Simulation summary

Q: What does HSE give for BaAgCuSe2 (Cmme)?
A: The cell volume V is 493.5 Å³ and the number of atoms in the cell is 20.